Q: What does r²SCAN+rVV10 give for K3CrS2F4 (P-1)?
A: The cell volume per atom is 19.3 A^3/atom.

Q: What does r2SCAN meta-GGA give for rhombohedral Ag4BaAs2 (R-3m)?
A: The cell volume per atom is 22.2 A^3/atom.